First-principles data

crystal  space group  case  functional  remark  result  observed
RhO2  P42/mnm  at 1.5 GPa  r²SCAN  -  N(E) within ~0.2 eV of E_F 0.607 states/eV per atom; polarization-averaged intraband plasma energy 3.718 eV; Drude plasma frequency for light polarized in the basal plane 3.904 eV; Drude ħω_p (c-axis component) 3.317 eV; mean ρ_0 × λ over crystal directions 11.05 10⁻¹⁶ Ω m²; basal-plane ρλ 10.55 10⁻¹⁶ Ω m²  -
RhCuAl2  P4/mmm  -  PBEsol  -  lowest Γ-point phonon frequency excluding acoustic modes (imaginary reported as negative) 133.2 cm⁻¹; phonon-limited basal-plane resistivity at 300 K 11.35 μΩ-cm; c-axis resistivity due to electron-phonon scattering at 300 K 8.827 μΩ-cm; λ_e-ph 0.421; electron mean free path at 300 K 16.43 nm  -
Cs2SiH6  Fm-3m  start: HSE06  derived from G0W0 from HSE06  -  G0W0 correction to the HSE06 band gap 1.70 eV  -
Sr2CdZn3O6  P1  -  r²SCAN  -  density ρ 5.36 g/cm3; E_coh per atom 4.16 eV atom⁻¹  -
layered lithium chromium oxide  -  -  r2SCAN+U  -  density ρ 4.33 g/cm3; energy above the lowest-energy combination of other phases -139 meV atom⁻¹  -
ScInAl2N4  P4mm  -  PBEsol  doubtful  average ε_∞ 8.458; long-wavelength index of refraction (isotropic average) 2.908  -
antifluorite rubidium sulfide  Fm-3m  P = 2 GPa  PBEsol  -  lowest Γ-point phonon frequency excluding acoustic modes (imaginary reported as negative) 93.87 cm⁻¹; Tr(κ_L)/3 at 300 K 4.560 W m-1 K-1; average lattice thermal conductivity of the isotopically pure crystal at 300 K 4.601 W m-1 K-1  -
GaAl2P3  Imm2  -  PBEsol  -  lowest Γ-point phonon frequency excluding acoustic modes (imaginary reported as negative) 111.7 cm⁻¹; Tr(κ_L)/3 at 300 K 38.85 W m-1 K-1; average lattice thermal conductivity of the isotopically pure crystal at 300 K 39.70 W m-1 K-1  -
HfTiGe2  P4/mmm  -  r²SCAN  -  volume per atom 19 Å3/atom  -
Al2AsSb  P-4m2  -  PET-OMat-S (machine-learned potential)  -  lowest Γ-point phonon frequency excluding acoustic modes (imaginary reported as negative) 78.72 cm⁻¹  -
rock-salt HfC  Fm-3m  +1.5% uniaxial strain along [001]  PBEsol  -  room-temperature resistivity 14 μΩ-cm  unstrained HfC (rock salt, Fm-3m): resistivity 45 μΩ cm
NaMn2SbPo  I41md  -  r²SCAN  -  E_f -0.5 eV atom⁻¹  -
LiCl·H2O  P2/c  -  r²SCAN  -  E_f -1.5 eV atom⁻¹  LiCl(H2O)1 (phase not stated): formation enthalpy -1.4771 eV/atom (298 K)
Sr2CoFeO6  P4/mmm  -  r²SCAN  -  density ρ 5.83 g/cm3; E_coh per atom 5.12 eV atom⁻¹; total density of states (TDOS) at E_F 0.388 per eV per atom  -
Sr3Ag2Zn4Ga6  I4/mmm  -  PBEsol  -  density ρ 6.37 g/cm3; total density of states (TDOS) at E_F 0.39 per eV per atom  -
Cs2UO4  I4/mmm  no spin  r2SCAN+rVV10  -  modulus of rigidity 26 GPa; Young's modulus 67 GPa  -
Ni13O14  R-3  -  r2SCAN+U  -  largest site-resolved magnetic moment 1.67 μ_B; saturation magnetic polarisation J_s 0.00 T; abs(P(E_F)) 100 %; energy advantage of parallel spin alignment over the best alternative arrangement -48 meV per magnetic atom  -
LiMgAgSn  F-43m  -  PET-OMAD-S (machine-learned potential)  -  E_f -0.3 eV atom⁻¹  -
dicalcium ruthenate  Cmce  -  HSEsol  -  calculated bandgap 0.0 eV  -
BN  F-43m  -  LDA  -  harmonic mean of the directional hole effective masses 0.527 m₀  -
HgAs2O6  P-31m  -  r²SCAN  -  average effective mass of the heavier carrier 1.05 m₀  -
PtZrSe4  P-3m1  -  HSE06  -  calculated smallest valence-to-conduction band separation at the same k-point 1.26 eV  -
Ba2PdO4  I4/mmm  -  r2SCAN, from the optical spectrum  -  free-carrier plasma frequency ω_p 3.06 eV  -
CaF2  Fm-3m  -  an estimate of Eu²⁺'s light (r2SCAN+U ΔSCF and a learned potential's force constants, scaled to measurement)  -  predicted 5d → 4f emission energy E_em of Eu²⁺ 2.85 eV  -